Calculated properties

an amorphous Mg0.8Ga0.2O1.1/Si gate stack was studied in dielectric-dependent PBE0 (remark: a learned potential made the glass; this method failed its lab check), where its calculated insulator gap equals 5.337 eV. Within r2SCAN meta-GGA, A15 V3Pt (Pm-3n) is found to have a largest atomic moment of 0.71 μB, a magnetisation of 0.00 T, a size of the spin polarisation at Fermi level of 0.00 % and a lead of parallel spins over the best other order of -19 meV per magnetic atom. Within r2SCAN+rVV10, CsVS3 (P-1) is found to have a hole mass (along a) of 0.82 m_e, a hole mass (at 13° from c) of 8.7 m_e and a hole mass (at 13° from the normal to the ac plane) of 39 m_e. Within r2SCAN meta-GGA, intermetallic La2Au3Ga2 (Cmcm, #63) is found to have a states at the Fermi level per eV per atom of its element (La 5d) of 0.95, a states at the Fermi level per eV per atom of its element (La 4f) of 0.13, a states at the Fermi level per eV per atom of its element (Au 5d) of 0.075, a states at the Fermi level per eV per atom of its element (Ga 4s) of 0.049 and a states at the Fermi level per eV per atom of its element (Ga 4p) of 0.41. Within r2SCAN+rVV10, Na2U2O7 (C2/m) is found to have a volume of 14.3 Å³/atom. Within r2SCAN meta-GGA, intermetallic V2Rh2Pd (P4/mbm, #127) is found to have a field gradient Vzz (V) of 3.84 ×10²¹ V/m², a field gradient's asymmetry (V) of 0.09, a quadrupole coupling size (V) of 4.83 MHz, a highest NQR line (V) of 1.03 MHz, a field gradient Vzz (Rh) of -2.16 ×10²¹ V/m² and a field gradient's asymmetry (Rh) of 0.67. Within DFT (PBEsol), intermetallic Mn3Fe3PtNi (P4mm, #99) is found to have a volume of 11.1 Å³/atom. Within r2SCAN meta-GGA, intermetallic BaYPd4In2 (P-6m2, #187) is found to have a field gradient Vzz (In) of 18.9 ×10²¹ V/m², a field gradient's asymmetry (In) of 0.00, a quadrupole coupling size (In) of 352 MHz and a highest NQR line (In) of 58.7 MHz. L12 Mn3Ir was studied in B3LYP, where its spin moment of Mn equals 4.17 μB. In the lab, Mn3Ir (Pm-3m) shows an ordered moment of 2.6 μB (L12 (AuCu3 type), for Mn). SrLaFeSnO6 (Pc, #7) was studied in r2SCAN+U, where its largest longitudinal piezoelectric strain coefficient equals 1.9 pC/N, its largest longitudinal piezoelectric stress coefficient equals 0.40 C/m², its largest transverse coefficient e31,f of a clamped film equals 0.32 C/m², its hydrostatic piezoelectric coefficient equals 0.8 pC/N and its largest piezoelectric shear coefficient equals 2.8 pC/N. HgIn2Te4 (R3) was studied in r2SCAN meta-GGA, where its net magnetic moment equals 0.00 μB/atom. Within r2SCAN meta-GGA, CaMgSb2 (calcium magnesium antimonide) (Pmmn, #59) is found to have a volume of 27.8 Å³/atom. ordered Ge0.375Si0.625 (R3m, #160) (under uniaxial strain of +1.6% in the [0001] direction, other dimensions fixed) was studied in Tersoff (force field), where its lowest optical phonon at the zone centre (negative if imaginary) equals 79.97 cm⁻¹. intermetallic Zr2WPd (P4/mmm, #123) was studied in r2SCAN meta-GGA, where its bulk modulus equals 157 GPa. PbPrO2Cl (P2_1/m, #11) was studied in r2SCAN meta-GGA, where its hole mass (at 4° from a) equals 1.2 m_e, its hole mass (along b) equals 3.0 m_e and its hole mass (at 4° from the normal to the ab plane) equals 5.4 m_e. Within r2SCAN meta-GGA, Hf2FeCoRh2Al2 (P-4m2, #115) is found to have a log moment slope with log volume of 1.35 and a hydrostatic bulk modulus of 191 GPa.